Simulation summary

Crystal  Symmetry  System  Functional  Surface EA [eV]
BiPtLa(11-20) slab  P6_3mc, #186  9.4 Å film  v2-sregTM  3.64
LaOBr(001) slab  P4/nmm, #129  outermost layer Br, subsurface La, from the bulk band edges  r²SCAN  3.05
BiNiLa(100) slab  F-43m, #216  outermost layer LaBi, subsurface Ni, from the bulk band edges  HSE  2.84
VBaSi2O7(103) slab  I4/m, #87  outermost layer O, subsurface O, O and BaSiO, from the bulk band edges  HSE  3.25
ordered In0.875Ga0.125P(110) slab  F-43m, #216  outermost layer P, subsurface In4P2, from the bulk band edges  HSE  4.14
Au2O3(010) slab  Fdd2, #43  outermost layer O, subsurface Au, from the bulk band edges  r²SCAN  5.42
NbS2F2  P-1  (001) surface, ending in S over SF2, from the bulk band edges  r2SCAN+rVV10  3.86
Ga2InAs2Sb(010) slab  Cm, #8  8.4 Å film  r²SCAN  3.83